Computed values

We ran optB88-vdW on TiHfTaSe6 (space group P3m1) and found that its average DOS within approximately ±0.2 eV of the Fermi level is 0.367 states/eV per atom. When Sr2Pd3Ag (space group R-3m) is calculated with r²SCAN, the phonon cutoff energy is 25 meV. When Mn2Ga2AlSi (space group Pmm2) is calculated with r²SCAN, the bulk modulus B is 76 GPa. We ran PBEsol on Rb2SF4Br2 (space group I4/mmm) and found that its lowest q = 0 optical phonon frequency ν_opt (minus sign if imaginary) is 15.37 cm^-1, its ⟨ε∞⟩ is 4.023 and its polarization-averaged long-wavelength refractive index is 2.006. We ran r²SCAN on TaW (space group Cmmm) and found that its reflectance (λ = 450 nm) is 52 %, its reflectance (λ = 550 nm) is 55 %, its reflectance (λ = 633 nm) is 57 % and its reflectance (λ = 650 nm) is 57 %. We ran r2SCAN+rVV10 on Rb3KIn2I6 (space group C2/m) and found that its mean atomic volume is 45.3 A^3/atom. We ran r2SCAN+rVV10 on CsCeCuI6 (space group C2) and found that its mean atomic volume is 45.3 A^3/atom. We ran r²SCAN on AlCrS3 (space group Pnma) (at 300 K) and found that its frequency ω at which the normalized cumulative κL reaches 50% is 70 cm^-1 and its frequency ω at which the normalized cumulative κL reaches 90% is 149 cm^-1. When BaRh3BAs (space group Cmcm) is calculated with r²SCAN, the L* is 76, the CIELAB a* is 0.00, the CIELAB yellow-blue coordinate b* is 5 and the CIELAB chroma C* is 5. We ran PBEsol on Ga5PAs4 (space group Imm2) (remark: without LO-TO splitting) and found that its ω_max(Γ) is 353 cm^-1. When Mg2WO5 (space group Cmcm) is calculated with r²SCAN, the average atomic basin volume of magnesium from Bader analysis is 4.8 Å³, the average atomic basin volume of tungsten from Bader analysis is 8.7 Å³ and the average atomic basin volume of oxygen from Bader analysis is 15.5 Å³. We ran r2SCAN with spin–orbit coupling on electrons in MgIn2SnAs4 (space group I-42m) (remark: The undoped crystal's own electrons and holes change the coefficient by 10 μV/K or more up to 10¹⁸ per cm³ at 900 K, and the second set's often at heavier doping and lower temperature too. Those values hang on the gap, and on giving electrons and holes the same relaxation time. r2SCAN usually makes a gap too narrow. HSE06 gives these bands a gap of 0.85 eV) and found that its maximum power factor per unit relaxation time (PF/τ) at room temperature is 0.86 ×10¹⁰ W/(m K² s), its maximum power factor per unit relaxation time (PF/τ) at 600 K is 2.4 ×10¹⁰ W/(m K² s) and its maximum power factor per unit relaxation time (PF/τ) at 900 K is 5.5 ×10¹⁰ W/(m K² s). We ran r²SCAN on S substituting for O in La5Sn3O (space group Fmmm) (1 in 4) (remark: doubtful) and found that its substitution energy is 3.04 eV. When ZrTi3Se6 (space group R-3) is calculated with r²SCAN, the mean atomic volume is 21.9 A^3/atom. When CsNa4H5 (space group C2/m) is calculated with PET-MAD-S 1.6 (machine-learned potential), the mean atomic volume is 18.0 A^3/atom. We ran r2SCAN+rVV10 on F-43m CdS(110) on Fd-3m ZnRh2O4(110) and found that its interface separation energy is 2.04 J m⁻², its minimum atom–atom distance between film and substrate is 2.18 Å and its interfacial dipole shift is -0.23 eV.